Calculated properties

crystal	symmetry	system	measured	theory	remark	E_vac − E_VBM [eV]
RbSbBrF3	P-1	(001) surface, ending in F over Rb, from the bulk band edges	-	DFT-r2SCAN	-	6.22
α-P3N5	C2/c	(100) surface, ending in PN2 over PN, PN2 and N, from the bulk band edges	-	DFT-r2SCAN	-	6.71
La2MoO6(112)	I41/acd	outermost layer O, subsurface 2 La, from the bulk band edges	-	DFT-r2SCAN	-	5.51
full-Heusler Ru2TiSn(111)	-	outermost layer a half-occupied layer of Ti, subsurface Ru, from the bulk band edges	-	DFT-r2SCAN	-	2.90
Fr2Se	-	(110) film, about 15 Å thick, with Cs for the outermost Fr	-	DFT-HSE06	-	3.60
Ge2O3(SO4)	Pmn21	(010) face, outermost layer O (out of 3 O), subsurface S, 2 O (out of 3 O) and O, from the bulk band edges	-	r2SCAN+rVV10	-	9.56
Ge	P43212	(101) surface, ending in Ge over 2 Ge, from the bulk band edges	Ge (Fd-3m): surface ionisation energy = 4.8 eV (300 K, photoelectric threshold)	DFT-r2SCAN	-	5.38
BaMgSi(100)	Pnma	outermost layer Ba, subsurface Mg, from the bulk band edges	-	DFT-HSE06	The ionisation energy lies outside the usual range, so it may be wrong	1.74
Ca3Zr2O7(001)	Cmcm	-	-	DFT-r2SCAN	-	6.39
Ga3AlSb4(210)	P-43m	outermost layer a half-occupied layer of Ga, subsurface a half-occupied layer of Sb, Ga (out of GaAl) and 2 Sb, from the bulk band edges	-	DFT-HSE06	-	4.59
SrY2O4 (strontium yttrate)	Cmcm	(130) face, outermost layer SrO, subsurface 2 O, from the bulk band edges	-	DFT-r2SCAN	-	4.64
Bi2Sb2STe5	P2/m	2D sheet, 2 monolayers	-	r2SCAN+rVV10	-	5.13
TiNbO4(100)	I41md	outermost layer O, subsurface TiNbO2, from the bulk band edges	-	DFT-HSE06	-	5.74
Na2CN2	C2/m	(010) surface, 19.8 Å film	-	DFT-r2SCAN	-	4.58
Cu2BeSiTe4	I-42m	(101) surface, ending in half a plane of Be over Te, from the bulk band edges	-	DFT-HSE06	-	5.19
LaMnSbO6(11-20)	P312	d_slab = 7.7 Å	-	DFT-PBEsol	-	5.75
CaTi2F10(100)	C2	outermost layer 2 F, subsurface CaTi2F6, from the bulk band edges	-	DFT-HSE06	-	11.57
LuO2	C2/m	(010) surface, 7.1 Å film	-	DFT-r2SCAN	-	4.54
Gd3Si2O6Cl5(001)	C2/m	-	-	DFT-r2SCAN	-	7.67
SrTiN2(001)	P4/nmm	-	-	DFT-r2SCAN	-	2.64
LiTaO2(0001)	P63/mmc	outermost layer a half-occupied layer of Li, subsurface O, from the bulk band edges	-	DFT-r2SCAN	The ionisation energy lies outside the usual range, so it may be wrong	1.27
NaTaO3 (sodium metatantalate)	R-3c	(01-18) face	-	DFT-r2SCAN	-	7.16
BaBi2S4	Pnma	(100) surface	-	DFT-r2SCAN	-	4.67
trirutile lithium hexafluorotitanate(001)	-	outermost layer LiF2, subsurface TiF2, from the bulk band edges	-	DFT-HSE06	-	9.92
Ag2Al2SeS3	C2	(110) surface, ending in Ag over S and Ag, from the bulk band edges	-	DFT-r2SCAN	-	5.97
MgSn5Te6	C2/m	(131) surface, ending in Te over MgSn5Te4, from the bulk band edges	-	DFT-HSE06	-	4.08
CuInTeS(011)	I212121	outermost layer a half-occupied layer of S, subsurface Cu, from the bulk band edges	-	DFT-HSE06	-	5.49
Mg3Hg2Se5(001)	I-4m2	outermost layer a half-occupied layer of Hg, subsurface Se and Mg, from the bulk band edges	-	r2SCAN+rVV10	-	5.77
GdYO3(012)	Pnma	outermost layer YO, subsurface O, from the bulk band edges	-	DFT-r2SCAN	-	4.94
Ba2V3O9	P21	(001) surface, ending in O over BaO, from the bulk band edges	-	DFT-r2SCAN	-	4.70
TaVO4(001)	C2/m	outermost layer 2 O, subsurface VO, from the bulk band edges	-	r2SCAN+U	-	5.25
BaCa2Si3O9(100)	P-1	outermost layer O, subsurface O and O, from the bulk band edges	-	DFT-r2SCAN	-	6.20